Sn3Se3S in P2_1/m, #11 by DFT (r2SCAN) -> bulk modulus K 26 GPa
C8H15B9O2Ru in P2_1, #4 by r2SCAN+rVV10 -> ⟨q_Bader⟩(Ru) 0.77 e, ⟨q_Bader⟩(H) -0.33 e, ⟨q_Bader⟩(B) 0.79 e, ⟨q_Bader⟩(C) -0.07 e, ⟨q_Bader⟩(O) -1.18 e
In3AsSe6 in P-1, #2 by r2SCAN+rVV10 -> E_form -0.5 eV atom⁻¹
fluorite-type In2Pt by DFT (r2SCAN) -> E_form -0.6 eV atom⁻¹
AlGaNP in Pmc2_1, #26, at a pressure of 3 GPa by HSEsol -> theoretical min. direct gap 1.186 eV
K6PaO6 in R-3 by DFT (r2SCAN) -> Pa local moment 0.07 Bohr magnetons, O local moment 0.14 Bohr magnetons
(100) In2Ba7Se6F8 surface in C2/m, #12, Se termination above Se, BaIn, Ba, F, F and Se by DFT (r2SCAN) -> E_SS − E_V (filled surface states) 0.95 eV, direction-averaged surface stress (tensile positive) 0.8 N/m
(100) Nb4BaO6 surface in P4/mmm, #123, Nb3O3 termination above BaNbO3 and, on the other side, BaNbO3 termination above Nb3O3 by DFT (r2SCAN) -> average surface energy 1.42 J/m², mean direction-averaged surface stress (tensile positive) 2.7 N/m
Li2Se2O7 in Pnma, #62 by DFT (r2SCAN) -> electric field gradient V_zz at Li 0.061 ×10²¹ V/m², asymmetry parameter of the electric field gradient at Li 0.66, magnitude of the Li quadrupole coupling constant 0.059 MHz, highest NQR transition frequency for Li 0.032 MHz
yttrium oxyfluoride in Pnma, #62 by DFT (r2SCAN) -> hole effective mass along b 1.6 m_0, effective mass of holes in the c direction 1.6 m_0
magnesium orthosilicate in P-3m1, #164, Fe substitutional on Si, 1 of 6 replaced by DFT (r2SCAN) -> lattice parameter a 5.940 Å, cell length c 4.819 Å, avg. dopant–NN distance (4 neighbors) 1.795 Å, volume change per atom 0.904 %
SnZn2Sr6 in Immm, #71 by DFT (r2SCAN) -> net magnetic moment μ 0.0 Bohr magnetons per atom
In3RhLa3Si2 in P-62m, #189 by DFT (r2SCAN) -> mean Bader basin volume V_Bader of La 23.1 Å^3, mean Bader basin volume V_Bader of Rh 23.4 Å^3, mean Bader basin volume V_Bader of In 23.2 Å^3, mean Bader basin volume V_Bader of Si 27.6 Å^3
L12 Pt3Ni in Pm-3m, #221 by DFT (r2SCAN) -> cohesive energy 5.51 eV atom⁻¹, D_calc 18.73 g/cm3, DFT+SOC formation energy -0.078 eV atom⁻¹
GaNi15Si4 in P4/mmm, #123 by DFT (r2SCAN) -> net magnetic moment μ 0.1 Bohr magnetons per atom
pyrite-type MgSe2 in Pa-3, (100) surface by DFT (r2SCAN) -> surface ionization potential (IP) 5.7 eV
Zn6Rh in Cmmm, #65 by DFT (r2SCAN) -> C11 157 GPa, C12 95.5 GPa, C13 76.4 GPa, C22 192 GPa, C23 80.9 GPa, C33 155 GPa
RuNi2NaO6 in R3, #146 by r2SCAN+U -> net magnetic moment μ 0.1 Bohr magnetons per atom
yttrium oxide hydroxide nitrate in P2_1, #4 by DFT (r2SCAN) -> oxygen 2p occupation number per atom 4.9, oxygen 2p band centre (filled states only, valence band top at zero) -2.20 eV
SrCa2Rh in Cmcm by DFT (r2SCAN) -> ρλ figure of merit along the worst transport axis 27.2 ×10⁻¹⁶ Ω m²
Ga2RuNiY in I-4m2, #119 by DFT (r2SCAN) -> electronic density of states at the Fermi level N(E_F) 0.52 per eV per atom
Y2TeO6 in P2_12_12_1, #19 by DFT (r2SCAN) -> C44 63.0 GPa, C55 66.9 GPa, C66 75.6 GPa
Si→Al substitution at the MoSi2(110)/Si(001) junction interface, 1.12 x 10^14 cm^-2 by hybrid DFT (HSE06) (remark: an idealized interface; the same calculation in r2SCAN failed its lab check) -> energy difference ΔE for Si-site substitution in bulk-like Si, measured from the main interface site 1.69 eV, site energy when replacing a host atom in the third silicon atomic layer, with the main interface site taken as zero 0.66 eV, energy at the Si site in the second atomic layer of MoSi2 relative to the main interface site 0.00 eV, energy for Si-site substitution in the MoSi2 interior with respect to the main interfacial site 0.47 eV
ordered Hf2.5Zr0.5C in C2, #5 by BEEF-vdW -> density of states within about 0.2 eV of the Fermi energy 0.737 states/eV per atom